First-principles data

1. Tb4Ni13C4 (terbium nickel carbide) [Cmmm, no. 65]: r²SCAN formation energy relative to the convex hull 4 meV atom⁻¹, Fermi-level density of states 0.47 per eV per atom, Sommerfeld parameter γ from the bare DOS at EF 23.5 mJ/(mol K²), mass per unit volume 9.02 g/cc
2. Zr3TiSb4 [R3]: r²SCAN formation energy relative to the convex hull 34 meV atom⁻¹, cohesive energy (E_coh) 4.71 eV atom⁻¹, Fermi-level density of states 0.47 per eV per atom, Sommerfeld parameter γ from the bare DOS at EF 8.80 mJ/(mol K²), mass per unit volume 7.59 g/cc, formation energy E_f calculated with spin–orbit coupling (SOC) -0.718 eV atom⁻¹
3. Ca2NiCu intermetallic [P21/m, no. 11]: r²SCAN formation energy relative to the convex hull 27 meV atom⁻¹, cohesive energy (E_coh) 3.26 eV atom⁻¹, Fermi-level density of states 0.42 per eV per atom, Sommerfeld parameter γ from the bare DOS at EF 3.96 mJ/(mol K²), mass per unit volume 3.74 g/cc
4. Hf2MnGe2 [C2/m]: r²SCAN formation energy relative to the convex hull 69 meV atom⁻¹, cohesive energy (E_coh) 5.33 eV atom⁻¹, Fermi-level density of states 0.33 per eV per atom, Sommerfeld parameter γ from the bare DOS at EF 3.90 mJ/(mol K²), mass per unit volume 10.76 g/cc, formation energy E_f calculated with spin–orbit coupling (SOC) -0.587 eV atom⁻¹